We ran r2SCAN + spin-orbit coupling on negative charge carriers (e⁻) in Mg4Se3S (No. 221) and found that its Seebeck coefficient at 600 K (doping 1e+18 per cm³) is -468 μV/K, its Seebeck coefficient at 600 K (doping 1e+19 per cm³) is -279 μV/K and its Seebeck coefficient at 600 K (doping 1e+20 per cm³) is -138 μV/K.

When Ba7I2Br12 (No. 174) is calculated with r2SCAN+rVV10, the elastic constant (C11) is 46.7 GPa, the elastic constant (C12) is 26.0 GPa, the elastic constant (C13) is 21.4 GPa, the elastic constant (C33) is 39.0 GPa and the elastic constant (C44) is 12.6 GPa.